First-principles data

compound  space group  functional  remark  magnetic moment [μB per formula unit]
CrF₄In₂  I4/mmm, #139  PBEsol  -  3.72
L21 AlNi₂V  -  r²SCAN  -  0.00
Br₆OsTl₂  Fm-3m, #225  r²SCAN  another spin order may be lower  2.00
Ge₂O₅Rb₂  Cc, #9  r2SCAN+rVV10  -  0.00
Co₂CuPt  P-3m1, #164  r²SCAN  the magnetic order is undecided  4.3
Cl₆Mn₂Ni  P-31m, #162  PBE  -  2.00
Al₂Fe₄TiW  P4/mmm, #123  r²SCAN  -  0.00
Al₂CaNi₃  P6/mmm, #191  r²SCAN  -  0.00
CoPd₁₄Th₄Y  C2/m, #12  r²SCAN  the magnetic order is undecided  0.52
Bi2Ru2O7  Fd-3m  r²SCAN  -  0.00
Li₄Ni₃O₈Te  R-3m, #166  r²SCAN  another spin order may be lower  6.00
B₂Be  Cmcm, #63  r²SCAN  -  0.00
CdO₃V  Cmmm, #65  PBEsol  another spin order may be lower  1.00
CoRu  Pm-3m, #221  r²SCAN  another spin order may be lower  4.14
Hf3CrN4  P4/mmm  r²SCAN  another spin order may be lower  2.96
AsNSr₂Zn  P4/mmm, #123  r²SCAN  -  0.00